CsLaTe2 (space group R-3m) / r²SCAN shifted to the HSE06 gap+SOC / refractive index at long wavelengths 2.40 / electronic permittivity 5.74 / refractive index at 589 nm 2.69 / birefringence at long wavelengths 0.117 / birefringence at 589 nm 0.212 / onset of direct absorption at 1 per μm 2.50 eV